Calculated properties

Y3IrO6 in R-3
functional: HSE
calculated band gap: 3.85 eV

Cu2PSe4F in P2_12_12, No. 18
functional: r²SCAN+rVV10
calculated band gap: 0.00 eV

K2InPuCl8 in P2/m, No. 10
functional: HSE
calculated band gap: 3.45 eV

NaSrB5O9 in P2_1/c, No. 14
functional: HSE
calculated band gap: 7.08 eV

RuAg3 in P-6m2, No. 187, with the lattice vectors of RuRh3
functional: HSE
calculated band gap: 0.00 eV

NiPt5Sb in P4/mmm
functional: r²SCAN
calculated band gap: 0.00 eV

Bi2O2Se in I4/mmm, No. 139, -0.8% strain applied along the [100] axis
functional: HSE
calculated band gap: 1.14 eV

Li4IrAuIn2 in P-6m2, on the lattice of Mg4IrAuIn2
functional: vdW-DF-cx
calculated band gap: 0.00 eV

HfZrCO in R3m, No. 160
functional: HSEsol+SOC
calculated band gap: 0.00 eV

ordered Hf0.5Ti0.5O2 in P-4m2, No. 115, with the lattice vectors of HfSnO4
functional: GW (G0W0 from PBE)
calculated band gap: 3.65 eV
expt.: Hf0.5Ti0.5O2 (orthorhombic, Pbcn): optical gap 3.42 eV (film, annealed, indirect allowed transition, XPS Hf:Ti 0.38:0.62, optical absorption)

SrCu2GeP in I4mm, No. 107
functional: HSE
calculated band gap: 0.00 eV

Pt2NiCuAl2 in R3m, +6.75% shear strain between [1-100] and [11-20]
functional: r²SCAN
calculated band gap: 0.00 eV

NaBiO3 in Pnma, No. 62
functional: DD-r²SCANH with spin-orbit coupling
calculated band gap: 1.89 eV
expt.: NaBiO3 (R-3): band gap 2.62 eV

ReAlSi in I4mm, No. 107
functional: r²SCAN+rVV10
calculated band gap: 0.42 eV

Pb2Sn2Se2TeS in Cm, No. 8, -0.8% strain applied along the [010] axis
functional: r²SCAN
remark: doubtful: the cells may differ in a second way, such as a distortion that only some of them made, so their differences needn't come from the stated change
calculated band gap: 0.52 eV

MgAu2S4 in I4_1/a, No. 88
functional: r²SCAN
calculated band gap: 0.89 eV

YAm3Ti4O12 in P1, No. 1
functional: HSE
calculated band gap: 0.21 eV

Mg2NiN2 in C2/m, No. 12, +3% isotropic strain within the (001) plane
functional: MS-B86bl
calculated band gap: 0.00 eV

AgBi(SO4)2 in R-3, No. 148
functional: r²SCAN
calculated band gap: 3.96 eV

TaCoCu4 in F-43m, No. 216
functional: SCAN+rVV10
calculated band gap: 0.00 eV

Ge2PtS6 in C2/m
functional: r²SCAN+rVV10
calculated band gap: 1.35 eV

InBiSe2 in C2/c, No. 15
functional: HSE
calculated band gap: 0.00 eV

C17H10FN3O2 in P-1, No. 2, at p = 4.5 GPa
functional: HSE06+D3(BJ)
remark: doubtful: the cell isn't fully relaxed
calculated band gap: 3.02 eV

NbOClBr2 in C2
functional: DD-r²SCANH
calculated band gap: 3.95 eV